Calculations on the Al_Zn-Cl_S associate in cubic zinc(II) sulfide with HSE (remark: Al_Zn–Cl_S(+2) is lower with its parts further apart) yield a binding energy of the complex for (Al_Zn–Cl_S)•• formed from Al_Zn• + Cl_S• (positive = bound) of -0.68 eV.

With PBE0, we obtain for As on Si's site next to interstitial O in alpha-quartz SiO2 (P3221) (remark: the host may rearrange around As_Si–O_i(-3); As_Si–O_i(-3) may not be converged) a binding energy of the complex for (As_Si–Oᵢ)′′′ formed from As_Si′ + Oᵢ′′ (positive = bound) of -0.95 eV.

Calculations on Si-site vanadium adjacent to a Si vacancy in 4H-silicon carbide with r²SCAN (remark: V_Si–v_Si can rearrange into a lower defect; v_Si can rearrange into a lower defect) yield a binding energy of the complex for (V_Si–Vac_Si)′ formed from V_Si× + Vac_Si′ (positive = bound) of 0.94 eV, a binding energy of the complex for (V_Si–Vac_Si)′′ formed from V_Si′ + Vac_Si′ (positive = bound) of 0.76 eV and a binding energy of the complex for (V_Si–Vac_Si)′′′ formed from V_Si′ + Vac_Si′′ (positive = bound) of 0.41 eV.

Calculations on As on Si's site next to B on Ge's site in zinc-blende SiGe (F-43m) (an ordered alloy) with r²SCAN yield a binding energy of the complex for (As_Si–B_Ge)× formed from As_Si• + B_Ge′ (positive = bound) of 0.27 eV.

With HSE, we obtain for a vacancy of O next to a vacancy of Zr in HfZrO4 (Pc) (an ordered alloy) (remark: the host may rearrange around v_O–v_Zr(0); v_Zr(0) can rearrange into a lower defect; the host may rearrange around v_Zr(0); v_Zr can rearrange into a lower defect) a binding energy of the complex for neutral defects (positive = bound) of 6.37 eV.

With r²SCAN, we obtain for the Be_Ga-Vac_As associate in CuAu-type GaInAs₂ (ordered arrangement of the alloy atoms) a binding energy of the complex for (Be_Ga–Vac_As)× formed from Be_Ga′ + Vac_As• (positive = bound) of 0.60 eV.

With HSE, we obtain for the C_O-Ga_In associate in bixbyite indium sesquioxide (remark: C_O–Ga_In(+6) may not be converged; C_O(+6) may not be converged) a binding energy of the complex for Fermi level at the host's own trapped hole's level (positive = bound) of 1.43 eV and a binding energy of the complex for Fermi level in the middle of the gap (positive = bound) of 1.56 eV.

Calculations on As on N's site next to interstitial N in wurtzite GaN (P63mc) with HSE (remark: As_N–N_i(+3) has rearranged away from the named sites) yield a binding energy of the complex for Fermi level at the valence band maximum (positive = bound) of 1.60 eV.

Calculations on the Si_Ga-Vac_As associate in gallium(III) arsenide with HSE (remark: Si_Ga–v_As(-1) can rearrange into a lower defect; Si_Ga–v_As can rearrange into a lower defect; v_As can rearrange into a lower defect) yield a binding energy of the complex for Fermi level at the conduction band minimum (positive = bound) of 0.62 eV.

Calculations on the O_N-Hᵢ associate in beta-silicon nitride with HSE yield a binding energy of the complex for (O_N–Hᵢ)•• formed from O_N• + Hᵢ• (positive = bound) of -0.86 eV.

With HSE, we obtain for F on O's site next to Y on Ge's site in alpha-quartz GeO2 (P3121) (remark: the host may rearrange around F_O–Y_Ge(+2); Y_Ge can rearrange into a lower defect; the host may rearrange around Y_Ge(+1)) a binding energy of the complex for (F_O–Y_Ge)•• formed from F_O• + Y_Ge• (positive = bound) of 0.91 eV.

With HSE, we obtain for the N_O-Gaᵢ associate in β-gallia a binding energy of the complex for Fermi level in the middle of the gap (positive = bound) of 1.83 eV, a binding energy of the complex for Fermi level at the conduction band minimum (positive = bound) of 1.05 eV and a binding energy of the complex for neutral defects (positive = bound) of 2.76 eV.

Calculations on Lu on Hf's site next to interstitial F in monoclinic HfO2 (P21/c) with HSE (remark: Lu_Hf–F_i can rearrange into a lower defect; F_i can rearrange into a lower defect) yield a binding energy of the complex for Fermi level in the middle of the gap (positive = bound) of 0.12 eV and a binding energy of the complex for Fermi level at the conduction band minimum (positive = bound) of 0.12 eV.

With PBE0, we obtain for the La_Ca-Hᵢ associate in cubic calcium fluoride (remark: the host may rearrange around La_Ca–H_i(-2); the host may rearrange around La_Ca(-1)) a binding energy of the complex for (La_Ca–Hᵢ)′′ formed from La_Ca′ + Hᵢ′ (positive = bound) of 0.10 eV.

Calculations on the N_Se-Vac_W associate in 2H-tungsten diselenide with HSE yield a binding energy of the complex for (N_Se–Vac_W)′ formed from N_Se′ + Vac_W× (positive = bound) of -0.06 eV, a binding energy of the complex for (N_Se–Vac_W)′′ formed from N_Se′ + Vac_W′ (positive = bound) of -0.43 eV and a binding energy of the complex for (N_Se–Vac_W)′′′ formed from N_Se′ + Vac_W′′ (positive = bound) of -0.74 eV.

Calculations on the F_O-Hᵢ associate in rhombohedral lanthanum aluminum oxide with HSE yield a binding energy of the complex for neutral defects (positive = bound) of 2.94 eV.